First-principles data

crystal	symmetry	method	result
C2H6N2S	No. 2	r2SCAN+rVV10	electrons per atom (filled shells, S 3p) 4.5; band centre from the valence band top (filled shells, S 3p) -1.21 eV
erbium ruthenium germanide (Er2Ru3Ge5)	No. 72	DFT-r2SCAN	electrons per atom (filled shells, Er 5d) 2.1; band centre from the Fermi level (filled shells, Er 5d) -3.03 eV; electrons per atom (filled shells, Ru 4d) 7.5; band centre from the Fermi level (filled shells, Ru 4d) -2.66 eV; electrons per atom (filled shells, Ge 4s) 1.3; band centre from the Fermi level (filled shells, Ge 4s) -9.31 eV
Ti-Nb-Ir compound Ti4NbIr	No. 12	DFT-r2SCAN	electrons per atom (filled shells, Ti 3d) 2.9; band centre from the Fermi level (filled shells, Ti 3d) -1.53 eV; electrons per atom (filled shells, Nb 4d) 4.5; band centre from the Fermi level (filled shells, Nb 4d) -1.83 eV; electrons per atom (filled shells, Ir 5d) 7.9; band centre from the Fermi level (filled shells, Ir 5d) -3.65 eV
vanadium oxydibromide	No. 71	r2SCAN+U+rVV10	electrons per atom (filled shells, V 3d) 3.2; band centre from the valence band top (filled shells, V 3d) -2.62 eV; electrons per atom (filled shells, O 2p) 4.8; band centre from the valence band top (filled shells, O 2p) -3.55 eV; electrons per atom (filled shells, Br 4p) 5.3; band centre from the valence band top (filled shells, Br 4p) -2.13 eV